LaCo2B2 (I4/mmm), neutral V_La, 25-atom simulation cell, with respect to the elemental phases
functional: DFT (PBEsol)
ΔEf: 4.0 eV

InGa7Sb8 (Pmm2), neutral V_Sb (site 6 of 6), 32-atom simulation cell, with respect to the elemental phases
functional: DFT (PBEsol)
ΔEf: 2.8 eV

ZrRuIrAl (F-43m), neutral Zr vacancy, 32-atom cell, from the pure elements
functional: DFT (PBEsol)
ΔEf: 5.0 eV

Mg7TiH16 (Fm-3m), neutral Ti_i, 24-atom simulation cell, with respect to the elemental phases
functional: DFT (PBEsol)
ΔEf: 0.6 eV